Calculated properties

* Ta5Nb6Au in Immm, #71: r2SCAN shear modulus G 47.3 GPa, tensile modulus 131 GPa, Poisson ratio 0.38, mass per unit volume 12.8 g cm⁻³, bulk modulus −V(∂P/∂V) 189 GPa, universal anisotropic index 0.02